First-principles data

La3Ga4Cl (I4/mcm) by DFT-r2SCAN → G 51.0 GPa, Young's modulus 123 GPa, Poisson's ratio 0.20, ρ 6.33 g/cm^3, bulk modulus B 68.4 GPa, AU 0.22
FeN (F-43m) by DFT-r2SCAN → G 61 GPa, Young's modulus 163 GPa
monoclinic K2Co(HPO3)2·2H2O (C2/m, No. 12) by r²SCAN+U → G 9.4 GPa, Young's modulus 25.8 GPa, Poisson's ratio 0.37, ρ 2.51 g/cm^3, bulk modulus B 30.0 GPa, AU 11
tetragonal Pd2PtZn (P4/mmm, No. 123) by DFT-r2SCAN → G 66.8 GPa, Young's modulus 180 GPa, Poisson's ratio 0.35, ρ 13.6 g/cm^3, bulk modulus B 195 GPa, AU 0.99